DFT results

| Formula | Symmetry | Functional | Result |
|---|---|---|---|
| spinel MgRh2O4 | - | PET-MAD-S 1.6 (machine-learned potential) | cell volume 624.4 Å³; number of atoms in the cell 56 |
| Cd3HgSe3S | Amm2 | r²SCAN | cell volume 451.3 Å³; number of formula units Z 2 |
| V5Pt | C2/m | PET-MAD-S 1.6 (machine-learned potential) | unit cell volume (Z = 2) 161.7 Å³; volume per atom 13.48 Å³ |
| SrMg4S5 | C2/m | MACE-MPA-0 (machine-learned potential) | cell volume (20 atoms) 396.1 Å³; volume per atom 19.80 Å³ |
| Hf2B | Pnma | r²SCAN | unit cell volume (Z = 4) 194.2 Å³; volume per atom 16.18 Å³ |
| ZrGe5N8 | R-3m | GGA-PBEsol | volume of the unit cell (hexagonal axes) 447.5 Å³; number of atoms in the cell 42 |
| La2YTaO5Se2 | Cmcm | r²SCAN | unit cell volume (Z = 4) 841.7 Å³; volume per atom 19.13 Å³ |
| LiFe2ZnAs2 | Pmma | GGA-PBEsol | volume of the unit cell 167.3 Å³; number of formula units Z 2; volume per atom 13.95 Å³ |